First-principles data

TlScS2 in P6_3/mmc was studied in DFT-r2SCAN, where its average Bader volume per Tl atom equals 27.8 Å^3, its average Bader volume per Sc atom equals 10.2 Å^3 and its average Bader volume per S atom equals 27.4 Å^3.
Within rVV10, HfZrSnS6 in P312 is found to have a formation energy from the elements of -1.24 eV per atom.
Within r2SCAN+rVV10, C13H21NO3 in P2_1 is found to have a volume per atom of 8.2 Å3/atom.
Within rVV10, TiSn2Se6 in C2/m (-3.6% uniaxial strain along [010], other dimensions held) (remark: without LO-TO splitting) is found to have a top zone-centre optical mode of 249 cm⁻¹.